First-principles data

| Compound | Symmetry | Case | Theory | Result | measured |
|---|---|---|---|---|---|
| zinc blende copper monobromide | - | - | AM05 | stiffness matrix element C33 60.4 GPa; stiffness matrix element C44 21.2 GPa; stiffness matrix element C66 21.2 GPa | C44 14.7 GPa |
| Fr2PtP2 | Cmcm | - | r²SCAN+rVV10 shifted to the HSE06 gap | calculated optical absorption onset relative to E_g 0.53 eV; optical absorption edge at 10 μm⁻¹ (direct transitions only) 2.27 eV; direct absorption coefficient at 589 nm 1.7 per μm; ideal solar cell efficiency for a 0.5 μm thick absorber with direct absorption only 17.9 % | - |
| C16H16CuN2O5 | P-1 | - | HSE | largest absolute integrated magnetization in any Cu atomic sphere 0.74 μ_B | - |
| NaSr3Sb2H | Immm | - | PET-MAD-S 1.6 (machine-learned potential) | atomic volume 29.5 Å^3/atom | - |
| BaLaNiTe3 | Cmcm | - | r²SCAN+rVV10 | net spin moment 0.00 μB/atom | - |
| TaSe2 | Fmm2 | - | HSE | calculated smallest direct band-gap energy E_g,dir 0.59 eV | - |
| Fe6Co | R-3m | - | r²SCAN | atomic volume 11.5 Å^3/atom | - |
| GaS monolayer/Td-MoTe2 interface | - | - | r²SCAN+rVV10 | work per unit area to rigidly separate the interface 0.256 J m-2; interlayer spacing at the contact 3.268 Å; contact work function 4.803 eV; vacuum level shift on adding the 2D layer -0.047 eV | - |
| CoSi/Si(110), with segregated Hf | - | - | r²SCAN | specific interfacial energy 1.04 J m-2 | - |
| FeCmTeO6 | P-31c | - | r²SCAN+U | energy above hull (E_hull) 0.0 meV atom⁻¹; crystallographic density D_x 7.43 g/cm^3; net magnetisation 2 μB per formula unit; spin-orbit-corrected formation energy per atom -2.096 eV/atom | - |
| NiTaO4 | I41md | (110) face, 11.6 Å thick | HISS | net spin moment 0.17 μB/atom | - |
| MnIr2Al8 | Immm | - | r²SCAN | manganese 3d occupation number per atom 6.0; E_F-referenced center of mass of the occupied Mn 3d partial DOS -2.27 eV; iridium 5d occupation number per atom 8.2; E_F-referenced center of mass of the occupied Ir 5d partial DOS -3.78 eV; aluminum 3p occupation number per atom 2.2; E_F-referenced center of mass of the occupied Al 3p partial DOS -4.55 eV | - |